First-principles data

When intermetallic VCrW (I4mm) is calculated with optB86b-vdW, the volume of the conventional unit cell is 80.23 Å³ and the number of formula units Z is 2.
When TaHfMo2P4 (tantalum hafnium molybdenum phosphide) (Amm2) is calculated with r²SCAN, the volume of the conventional unit cell is 249.5 Å³ and the number of atoms in the cell is 16.
We ran r²SCAN on intermetallic Sc2Rh3Ga (P-3m1) and found that its volume of the conventional unit cell (12 atoms) is 184.4 Å³.
We ran r²SCAN on Na10Fe2O7 (sodium iron oxide) (Cm) and found that its volume of the conventional unit cell is 631.2 Å³ and its number of atoms in the cell is 38.
We ran r²SCAN on ordered K0.5Na0.5BO2 (R3) and found that its volume of the conventional unit cell (hexagonal axes, 72 atoms) is 902.9 Å³ and its volume per atom is 12.54 Å³.
We ran OFR2 on intermetallic MoPd (Pm-3m) and found that its volume of the conventional unit cell is 30.49 Å³ and its number of atoms in the cell is 2.
We ran r²SCAN on intermetallic MnCo7 (Im-3m) and found that its volume of the conventional unit cell (16 atoms) is 180.5 Å³ and its volume per atom is 11.28 Å³.
When LaAuIn2Si (lanthanum gold indium silicide) (Imm2) is calculated with HISS, the volume of the conventional unit cell is 229.5 Å³, the number of formula units Z is 2 and the volume per atom is 22.95 Å³.
When BaZrSb2O8 (P-3m1) is calculated with r²SCAN, the volume of the conventional unit cell (12 atoms) is 216.1 Å³.
When WMoGe2Si2 (Amm2) is calculated with PET-OMAD-S (machine-learned potential), the volume of the conventional unit cell is 169.1 Å³ and the number of formula units Z is 2.
When Cs2Hg3I8 (Cm) is calculated with r2SCAN+D3, the volume of the conventional unit cell is 1187 Å³ and the number of atoms in the cell is 26.
When intermetallic Th10Bi7 (P-31m) is calculated with r2SCAN+rVV10, the volume of the conventional unit cell is 530.6 Å³, the number of atoms in the cell is 17 and the volume per atom is 31.21 Å³.
When gamma-CuBr is calculated with r²SCAN, the volume of the conventional unit cell is 180.9 Å³ and the number of formula units Z is 4.
When Zn3PI2Br (Pm) is calculated with r2SCAN+rVV10, the volume of the conventional unit cell (Z = 1) is 194.9 Å³.
When MoRu5Al4 (P4/mmm) is calculated with PET-MAD-S 1.6 (machine-learned potential), the volume of the conventional unit cell (10 atoms) is 135.8 Å³.
When Er3NiAl6 (Cmcm) is calculated with GGA-PBE, the volume of the conventional unit cell (Z = 4) is 799.6 Å³ and the volume per atom is 19.99 Å³.
When CaZrO3 (calcium zirconium oxide) (Pnma) is calculated with PET-OMat-S (machine-learned potential), the volume of the conventional unit cell (Z = 4) is 283.2 Å³.
When BaSr3O4 (barium strontium oxide) (Pm-3m) is calculated with r²SCAN, the volume of the conventional unit cell is 146.5 Å³, the number of formula units Z is 1 and the volume per atom is 18.31 Å³.
We ran AM05 on ScAlN2 (scandium aluminum nitride) (P4/mmm) and found that its volume of the conventional unit cell is 39.87 Å³ and its number of formula units Z is 1.
We ran r²SCAN on Fe4Ni5As5 (iron nickel arsenide) (I-4) and found that its volume of the conventional unit cell is 420.6 Å³ and its number of atoms in the cell is 28.
When LaBiAl2O6 (P4/mmm) is calculated with r²SCAN, the volume of the conventional unit cell is 107.2 Å³, the number of formula units Z is 1 and the volume per atom is 10.72 Å³.
We ran r²SCAN on HfTi3Si4 (Pmc21) and found that its volume of the conventional unit cell is 245.5 Å³, its number of atoms in the cell is 16 and its volume per atom is 15.35 Å³.
When intermetallic ZrTiNi2 (Amm2) is calculated with r²SCAN, the volume of the conventional unit cell is 120.8 Å³ and the number of formula units Z is 2.
We ran r²SCAN on TiPdS2 (titanium palladium sulfide) (P-6m2) and found that its volume of the conventional unit cell is 71.86 Å³ and its number of atoms in the cell is 4.
We ran PET-OMat-S (machine-learned potential) on MgPb3S2SeTe (I4mm) and found that its volume of the conventional unit cell (32 atoms) is 919.8 Å³.
We ran r2SCANh on Bi15GaO24 (bismuth gallium oxide) (P1) and found that its volume of the conventional unit cell is 723.2 Å³ and its number of formula units Z is 1.
When Sn2PtSe5S (Cm) is calculated with rVV10, the volume of the conventional unit cell (Z = 2) is 453.6 Å³ and the volume per atom is 25.20 Å³.
When IrNiGe2 (iridium nickel germanide) (Pmn21) is calculated with PET-OMat-S (machine-learned potential), the volume of the conventional unit cell (8 atoms) is 120.4 Å³.
We ran r²SCAN on Ti2MoTe4 (C2/m) and found that its volume of the conventional unit cell is 348.3 Å³ and its number of atoms in the cell is 14.
When intermetallic Sr2Pd3MgBi4 (P-4m2) is calculated with mBEEF, the volume of the conventional unit cell (Z = 1) is 259.4 Å³.
We ran GGA-PBEsol on Zr2CrIr2CuGa2 (P-4m2) and found that its volume of the conventional unit cell is 121.3 Å³, its number of formula units Z is 1 and its volume per atom is 15.16 Å³.
When LuInC3N6 (R3) is calculated with GGA-PBEsol, the volume of the conventional unit cell (hexagonal axes, 33 atoms) is 482.5 Å³.